## ScLuS2Cl2 (Pmm2)
r2SCAN+rVV10 results
hull distance: 13 meV per atom
E_coh: 5.33 eV atom⁻¹
theoretical density: 4.08 g/cm^3